Q: What does PBEsol+SOC give for HfPdPtAu (space group No. 119)?
A: The superconducting temperature at other mu star (0.10) is 0.00 K and the superconducting temperature at other mu star (0.16) is 0.00 K.